Simulation summary

compound, space group, functional, intensity reflection coefficient at 450 nm [%], intensity reflection coefficient at 550 nm [%], intensity reflection coefficient at 633 nm [%], intensity reflection coefficient at 650 nm [%]
ScCo, Pm-3m, DFT (r2SCAN), 48, 49, 49, 50
La5CuGa4, P4/mmm, DFT (r2SCAN), 60, 64, 61, 61
MgIr₅, "R32, #155", DFT (r2SCAN), 64, 64, 63, 64
Ba5InI4, I4/m, r2SCAN+rVV10, 19, 27, 29, 30
Yb2Au, Pnma, DFT (r2SCAN), 62, 59, 58, 57
Ti₂Ta₂Co, "I4/mmm, #139", DFT (r2SCAN), 53, 54, 60, 60
Ag₃Au₃Al₂, "P-62m, #189", DFT (r2SCAN), 69, 66, 67, 68
CaPtAl₅, "P4/mmm, #123", DFT (r2SCAN), 52, 63, 61, 60
TlMo6S8, R-3, DFT (r2SCAN), 39, 41, 41, 40
Y₂AuAl, "P4/mmm, #123", DFT (r2SCAN), 49, 56, 60, 60
YbAu2In, Fm-3m, DFT (r2SCAN), 74, 84, 84, 84
YSc₂Pt, "Cmcm, #63", DFT (r2SCAN), 43, 46, 50, 51
Ba₂Ag₂Au₁₅, "R-3m, #166", DFT (r2SCAN), 44, 64, 73, 73
SrAg₂Si₂, "I4/mmm, #139", DFT (r2SCAN), 40, 38, 34, 36
La₂Au₂Ga, "P4/mbm, #127", DFT (r2SCAN), 43, 56, 61, 61
BaRhPdSn₂, "I-4m2, #119", DFT (r2SCAN), 41, 42, 40, 43
ScPd3Sn, Cmcm, DFT (r2SCAN), 43, 45, 48, 49
NiAuBi2, P-3m1, DFT (r2SCAN), 67, 65, 64, 65
Cu5Si, Amm2, DFT (r2SCAN), 62, 69, 71, 72
Zr₃FeRh₂, "P4/mmm, #123", DFT (r2SCAN), 44, 49, 53, 53
Sc₆PSe₅, "C2/m, #12", DFT (r2SCAN), 13, 22, 42, 45
MnCu5Sn2, P4/mmm, DFT (r2SCAN), 56, 61, 62, 63
C15 LuNi₂, -, DFT (r2SCAN), 54, 63, 61, 62
Ca₃Y₅S₈, "R-3m, #166", DFT (r2SCAN), 3, 43, 71, 74
DyCuPb, "P6₃mc, #186", DFT (r2SCAN), 50, 56, 59, 59
ScCo₄Zn, "F-43m, #216", DFT (r2SCAN), 57, 59, 68, 68
MgRuPtGa, Pmmm, DFT (r2SCAN), 52, 53, 49, 49
ScHf2Al6, P6/mmm, DFT (r2SCAN), 52, 47, 50, 50
AsN₂Se₂, "C2/m, #12", r2SCAN+rVV10, 35, 25, 26, 25
LaPt₅Si₂, "Immm, #71", DFT (r2SCAN), 49, 50, 54, 53
lutetium nickel borocarbide (LuNi₂B₂C), "I4/mmm, #139", DFT (r2SCAN), 48, 50, 54, 55
iridium(VI) oxide (IrO₃), "R-3c, #167", DFT (r2SCAN), 51, 41, 39, 40